Ti<sub>5</sub>In<sub>2</sub>Al [I4/mmm, tetragonal] by r²SCAN => energy above the convex hull 11 meV atom⁻¹, cohesive energy E<sub>c</sub> 4.25 eV atom⁻¹, electronic density of states at the Fermi level N(E<sub>F</sub>) 0.83 per eV per atom, band value of the electronic specific heat coefficient 15.60 mJ/(mol K²), ρ<sub>calc</sub> 5.72 g/cc